Computed values

With r²SCAN, we obtain for 2H-barium manganite [P63/mmc] a magnetisation μ_0M computed with the r²SCAN functional of 0.00 T.

With r²SCAN, we obtain for HfMnSi [Pnma] a magnetisation μ_0M computed with the r²SCAN functional of 0.00 T.

With r²SCAN, we obtain for CaMn3GeO8 [Cm] a magnetisation μ_0M computed with the r²SCAN functional of 0.08 T.